Calculated properties

Compound	Symmetry	Theory	Result
NbVMo2	Pmma	DFT-r2SCAN	unit cell volume (Z = 2) 124.1 Å³
Ag3AsSe3	R3c	PET-MAD-S 1.6 (machine-learned potential)	unit cell volume (hexagonal axes, 42 atoms) 1006 Å³
Cs2K2ZrSe4	C222	DFT-HSE06	unit cell volume 915.4 Å³; number of formula units Z 2; volume per atom 50.85 Å³
Ca2LaTaO6	Pc	r2SCANh	unit cell volume 271.6 Å³; number of atoms in the cell 20